Simulation summary

* NaInI4 [P21/c]: r2SCAN + spin-orbit coupling magnitude of the valence-band spin splitting 0.00 meV, spin-splitting coefficient α_VB 0.00 eV Å, conduction-band spin splitting 0.00 meV, spin-splitting strength α in the conduction band 0.00 eV Å
* C8H14N4O6P2 [P-1]: r2SCAN + spin-orbit coupling magnitude of the valence-band spin splitting 0.00 meV, spin-splitting coefficient α_VB 0.00 eV Å, conduction-band spin splitting 0.00 meV, spin-splitting strength α in the conduction band 0.00 eV Å
* rhombohedral MgWO₃(TeO₃) [R3]: r2SCAN + spin-orbit coupling magnitude of the valence-band spin splitting 8 meV, conduction-band spin splitting 14 meV, spin-splitting strength α in the conduction band 0.23 eV Å
* monoclinic CsCeS₂Cl [P2₁/m]: r2SCAN + spin-orbit coupling magnitude of the valence-band spin splitting 0.00 meV, spin-splitting coefficient α_VB 0.00 eV Å, conduction-band spin splitting 0.00 meV, spin-splitting strength α in the conduction band 0.00 eV Å
* monoclinic Ag₂Al₂GeS₆ [C2/m]: r2SCAN + spin-orbit coupling magnitude of the valence-band spin splitting 0.00 meV, spin-splitting coefficient α_VB 0.00 eV Å, conduction-band spin splitting 0.00 meV, spin-splitting strength α in the conduction band 0.00 eV Å
* monoclinic InGa₂Te₃ [C2/m]: r2SCAN + spin-orbit coupling magnitude of the valence-band spin splitting 0.00 meV, spin-splitting coefficient α_VB 0.00 eV Å, conduction-band spin splitting 0.00 meV, spin-splitting strength α in the conduction band 0.00 eV Å
* orthorhombic AgCuZrS₃ [Cmcm]: r2SCAN + spin-orbit coupling magnitude of the valence-band spin splitting 0.00 meV, spin-splitting coefficient α_VB 0.00 eV Å, conduction-band spin splitting 0.00 meV, spin-splitting strength α in the conduction band 0.00 eV Å
* BaS [Pm-3m]: r2SCAN + spin-orbit coupling magnitude of the valence-band spin splitting 0.00 meV, spin-splitting coefficient α_VB 0.00 eV Å, conduction-band spin splitting 0.00 meV, spin-splitting strength α in the conduction band 0.00 eV Å